DFT results

compound  symmetry  system  method  adsorption energy of H in the RPA [eV]  adsorption energy of Cl in the RPA [eV]  adsorption energy of H less that of Cl in the RPA [eV]
Nb2Au3  I4/mmm  (001) surface, sites: 1  RPA, on RPBE's structures  0.12  -0.83  0.95